Calculated properties

1. AuAsO4 [C2/c, monoclinic]: hybrid DFT (HSE06) volume of the unit cell (24 atoms) 383.3 Å³
2. Pb3Si3Ge2 [Pmm2]: optB88-vdW unit cell volume (Z = 1) 232.7 Å³
3. HBO [Pmmn, orthorhombic]: HSE06+D3 unit cell volume 62.28 Å³, number of formula units Z 2, volume per atom 10.38 Å³
4. barium aluminum telluride BaAl2Te4 [I422, tetragonal]: DFT-PBEsol unit cell volume 475.7 Å³, number of formula units Z 2, volume per atom 33.98 Å³
5. La4Au3Cu [Pmm2]: DFT (r2SCAN) cell volume 217.0 Å³, number of atoms in the cell 8, volume per atom 27.13 Å³
6. GdPdBi intermetallic [F-43m, cubic]: r²SCAN+rVV10 unit-cell volume (12 atoms) 300.0 Å³
7. MgIn2GeN4 [I-42m, tetragonal]: HSE06+D3 unit cell volume (16 atoms) 210.7 Å³, volume per atom 13.17 Å³
8. osmium aluminum silicide Os6AlSi [P4/mmm, tetragonal]: hybrid DFT (HSE06) volume of the unit cell (8 atoms) 110.1 Å³, volume per atom 13.76 Å³
9. B20 manganese silicide: DFT-PBEsol unit cell volume (Z = 4) 89.36 Å³
10. strontium mercury bismuth hydride SrHgBiH [P3m1, trigonal]: DFT (r2SCAN) cell volume V (Z = 1) 101.0 Å³
11. K3Gd(BH4)6 [P21/c]: DFT (r2SCAN) unit cell volume (Z = 2) 716.0 Å³
12. lithium mercury selenide Li2HgSe [Fm-3m, cubic]: WC volume of the unit cell 300.2 Å³, number of atoms in the cell 16
13. Mn3Co4Al intermetallic [Cmcm, orthorhombic]: DFT (r2SCAN) cell volume V 364.6 Å³, number of formula units Z 4
14. yttrium orthoniobate (YNbO4) [P-4m2, tetragonal]: SevenNet-0 (machine-learned potential) cell volume V 69.98 Å³, number of formula units Z 1
15. nickel zinc arsenide NiZnAs [P4/nmm, tetragonal]: SevenNet-l3i5 (machine-learned potential) volume of the conventional unit cell 88.58 Å³, number of formula units Z 2, volume per atom 14.76 Å³
16. CsCN4O2 [P-1, triclinic]: DFT-PBEsol unit cell volume (Z = 2) 246.5 Å³
17. tetragonal perovskite strontium hafnium oxide: vdW-DF unit cell volume 286.9 Å³, number of atoms in the cell 20
18. KMnVO4 [P321]: DFT-PBEsol cell volume V (Z = 2) 221.8 Å³
19. FeRuPt intermetallic [I4mm, tetragonal]: DFT-PBEsol (remark: not the ground state) unit cell volume (6 atoms) 78.21 Å³
20. HfTiV2O8 [Imm2]: PET-OMat-S (machine-learned potential) unit cell volume 264.2 Å³, number of formula units Z 2
21. Pb4N2HBr [R-3m]: DFT-PBEsol unit cell volume (hexagonal axes, 24 atoms) 476.9 Å³, volume per atom 19.87 Å³
22. wurtzite cadmium(II) telluride [P63mc, hexagonal]: DFT-PBE unit cell volume 145.1 Å³, number of formula units Z 2, volume per atom 36.28 Å³
23. AgMg2GaSe4 [Pmn21]: DFT (r2SCAN) cell volume 409.5 Å³, number of formula units Z 2
24. RaFe2OS2 [Pmmn]: DFT (r2SCAN) conventional cell volume (12 atoms) 257.9 Å³, volume per atom 21.49 Å³